DFT results

Calculations on MgHgSe2 in No. 156 with WC yield a unit cell volume of 113.2 Å³ and a number of formula units Z of 1.
With DFT (PBEsol), we obtain for GaAlO3 in No. 161 a volume of the unit cell (hexagonal axes) of 273.9 Å³, a number of formula units Z of 6 and a volume per atom of 9.129 Å³.
Calculations on RbBaIrH6 in P4/nmm with DFT (r2SCAN) yield a unit cell volume of 281.9 Å³ and a number of atoms in the cell of 18.
Calculations on Cu2Ag2SnSb in P4mm with hybrid DFT (HSE06) yield a unit cell volume of 110.8 Å³ and a number of formula units Z of 1.
With DFT (r2SCAN), we obtain for Na2Au2Sn in Fdd2 a cell volume V of 972.8 Å³ and a number of formula units Z of 8.
With r2SCAN+D4, we obtain for orthorhombic Sb2Se3 a cell volume of 561.4 Å³ and a number of formula units Z of 4.
With optB88-vdW, we obtain for ScNbPS2 in No. 160 a unit cell volume (hexagonal axes) of 295.5 Å³ and a number of atoms in the cell of 15.
With MACE-MPA-0 (machine-learned potential), we obtain for Zn5S3SeTe in No. 44 a conventional cell volume of 452.3 Å³, a number of formula units Z of 2 and a volume per atom of 22.62 Å³.
With DFT (LDA), we obtain for TaZn7 in No. 225 a cell volume V of 448.2 Å³ and a number of atoms in the cell of 32.
With DFT (r2SCAN), we obtain for LiAgGeO3 in Pnma a unit cell volume (24 atoms) of 260.2 Å³.
With hybrid DFT (HSE06), we obtain for Mg3LuSc2N3O3 in No. 12 a unit-cell volume of 263.8 Å³ and a number of atoms in the cell of 24.
With r2SCAN+rVV10, we obtain for Li12HgCd5S12 in P-42m a unit cell volume (Z = 1) of 576.3 Å³.
Calculations on LaPt3Cu2 in P6/mmm with SG4 yield a unit cell volume of 101.6 Å³, a number of formula units Z of 1 and a volume per atom of 16.94 Å³.
Calculations on Sc3Pt2 in P-3m1 with rev-vdW-DF2 yield a volume of the conventional unit cell (Z = 1) of 100.9 Å³.
Calculations on HgZn3Se2Te2 in Pmm2 with DFT (r2SCAN) yield a unit cell volume (8 atoms) of 217.4 Å³.
Calculations on MnCoPdPt in No. 25 with DFT (PBE) (remark: not the ground state) yield a unit cell volume of 56.48 Å³, a number of formula units Z of 1 and a volume per atom of 14.12 Å³.